DFT (r2SCAN) run on rhombohedral HfTi4C5 [R-3m] finished: cell volume per atom = 10.6 Å³/atom